Calculated properties

DFT-r2SCAN run on Cu₂CaBa₂ in P4/mbm finished: formation enthalpy = 0.0 eV atom⁻¹
DFT-r2SCAN run on BaCaBO₃F in Cm (remark: signs depend on the cell's orientation) finished: Pockels coefficient r42 = 0.38 pm/V, Pockels coefficient r21 = -0.30 pm/V, Pockels coefficient r53 = 0.15 pm/V, Pockels coefficient r11 = -0.10 pm/V